Calculated properties

formula; space group; theory; result
La4PTe3; Cmmm; r2SCAN+rVV10; states at Fermi level with spin-orbit coupling 0.48 per eV per atom
ScRh2Bi; Fm-3m, #225; DFT-r2SCAN; states at Fermi level with spin-orbit coupling 1.29 per eV per atom
Sc5Pt9Si7; P-6, #174; DFT-r2SCAN; "states at Fermi level with spin-orbit coupling 0.17 per eV per atom; cohesive energy with spin-orbit coupling 5.88 eV/atom"
Ac3PN5; I4/mcm, #140; DFT-r2SCAN; states at Fermi level with spin-orbit coupling 0.34 per eV per atom